Computed values

formula  symmetry  functional  remark  result
TiFe2In  P4/mmm  DFT-PBEsol  -  magnetic moment 1.05 μB/formula unit
lithium ruthenium nickel oxide (Li3RuNi3O8)  R-3m  DFT-PBE  another spin order may be lower  total magnetic moment 3.59 μB per formula unit
intermetallic CaFeIn  P-62m  DFT-r2SCAN  -  magnetic moment 0.00 μB/formula unit
chalcopyrite ZnSiAs2  -  DFT-PBEsol  -  total spin moment 0.00 μB/formula unit
technetium manganese boride (Tc2MnB)  Cmcm  DFT-r2SCAN  -  total magnetic moment 0.00 μB per formula unit
CaFeOS  Cmc21  DFT-r2SCAN  -  total spin moment 0.00 μB per formula unit
MnFe3In4O12  Pmmn  r²SCAN+U+rVV10  -  magnetic moment per formula unit 0.00 μB
PtRuP2S2  P21  DFT-PBE  -  magnetic moment per formula unit 0.00 μB
magnesium phosphide (Mg3P2)  P-3m1  r²SCAN+rVV10  -  total magnetic moment 0.00 μB per formula unit
Ta3SbS6  P6322  DFT-r2SCAN  -  magnetic moment per formula unit 0.00 μB
lutetium aluminum oxide (LuAlO3)  Pnma  PBE0  -  total magnetic moment per formula unit 0.00 Bohr magnetons
zirconium gallium carbide (ZrGa8C7)  R-3m  DFT-r2SCAN  -  magnetic moment per formula unit 0.00 μB